PdAsS in No. 29 | PBEsol | volume of the unit cell (12 atoms): 208.0 Å³
CoNi2Ir3 in No. 12 | r2SCAN | volume of the unit cell: 153.1 Å³ | number of atoms in the cell: 12